Computed values

When TiMo2Al2 [P4/mbm, tetragonal] is calculated with MACE-MPA-0 (machine-learned potential), the B0 is 214 GPa.